r2SCAN+rVV10 predicts that Ba6Pt2NBr3 [C2/m] has a computed electronic band gap of 0.00 eV.
DFT (r2SCAN) gives MnIr5Ga4 intermetallic [P4/mmm] a density of states at the Fermi energy of 0.17 per eV per atom.
hybrid DFT (HSE06) predicts that SrCaPt2Ga4 intermetallic [Amm2] has an electronic density of states near the Fermi level (within about 0.2 eV) of 0.377 states/eV per atom.
r2SCAN+rVV10 predicts that Hg4CdTe5 (mercury cadmium telluride) [P3m1] has a V/N of 34.8 Å^3/atom.